monoclinic MnCuP₄ in No. 10 by DFT-r2SCAN -> D(E) averaged from about 0.2 eV below to about 0.2 eV above E_F 0.339 states/eV per atom
Sc3AgN in I4/mcm, (101) surface, ending in half a plane of ScAg over Sc by DFT-r2SCAN -> surface energy γ 1.83 J/m^2
hexagonal PrNiP in No. 194 by DFT-r2SCAN -> average atomic basin volume of praseodymium from Bader analysis 19.5 Å3, average atomic basin volume of nickel from Bader analysis 15.4 Å3, average atomic basin volume of phosphorus from Bader analysis 21.1 Å3
trigonal Ti₁₀Ga₆N in No. 162 by DFT-r2SCAN -> rms displacement of Ti along c at 298 K 0.073 angstrom, rms vibrational amplitude of titanium in a direction perpendicular to c at 298 K 0.075 angstrom, rms displacement of Ga along c at 298 K 0.097 angstrom, rms vibrational amplitude of gallium in a direction perpendicular to c at 298 K 0.068 angstrom, rms displacement of N along c at 298 K 0.073 angstrom, rms vibrational amplitude of nitrogen in a direction perpendicular to c at 298 K 0.070 angstrom